The neutral point defect Mg_In in InIr2Mg (Fm-3m, cubic) (cell size N_atoms = 32) was studied in HSE06, where its DOS within ~0.4 eV of E_F equals 0.258 states/eV per atom.